First-principles data

| Crystal | Space group | Theory | Result |
|---|---|---|---|
| Ca3PtGa3Si2 | P-62m | r2SCAN | shear elastic modulus 51.9 GPa; Young's modulus (Y) 127 GPa; Poisson ratio 0.22; density ρ 5.43 g/cc; K 74.7 GPa; elastic anisotropy index Aᵁ 0.29 |
| NaGeSi₂As₃ | C2/m, monoclinic | r2SCAN+rVV10 | shear elastic modulus 12 GPa; Young's modulus (Y) 31 GPa |
| CaB5O7F3 | Cmc21 | r2SCAN | shear elastic modulus 40.8 GPa; Young's modulus (Y) 95.7 GPa; Poisson ratio 0.17; density ρ 2.65 g/cc; K 46.0 GPa; elastic anisotropy index Aᵁ 2.8 |
| WF₅ | C2/c, monoclinic | r2SCAN+U+rVV10 | shear elastic modulus 10.1 GPa; Young's modulus (Y) 26.5 GPa; Poisson ratio 0.32; density ρ 5.65 g/cc; K 21.3 GPa; elastic anisotropy index Aᵁ 9.1 |
| C₈H₉BrOS | P-1, triclinic | r2SCAN+rVV10 | shear elastic modulus 5.5 GPa; Young's modulus (Y) 14.3 GPa; Poisson ratio 0.30; density ρ 1.92 g/cc; K 11.6 GPa; elastic anisotropy index Aᵁ 2.5 |
| Hf₂TiN₃ | I4/mmm, tetragonal | r2SCAN | shear elastic modulus 168 GPa; Young's modulus (Y) 418 GPa; Poisson ratio 0.25; density ρ 11.2 g/cc; K 275 GPa; elastic anisotropy index Aᵁ 0.33 |
| Zr₂CAs | P6₃/mmc, hexagonal | r2SCAN | shear elastic modulus 107 GPa; Young's modulus (Y) 266 GPa; Poisson ratio 0.24; density ρ 6.78 g/cc; K 169 GPa; elastic anisotropy index Aᵁ 0.27 |
| Ba₂ZnGa₂ | Immm, orthorhombic | r2SCAN | shear elastic modulus 12.0 GPa; Young's modulus (Y) 32.0 GPa; Poisson ratio 0.33; density ρ 5.20 g/cc; K 31.5 GPa; elastic anisotropy index Aᵁ 22 |